Pr₃Ni₄Ge₄ (space group Immm) by r2SCAN meta-GGA → Tc for a Coulomb pseudopotential of 0.10 with 4f moments neglected 2.3 K, Tc for a Coulomb pseudopotential of 0.16 with 4f moments neglected 0.85 K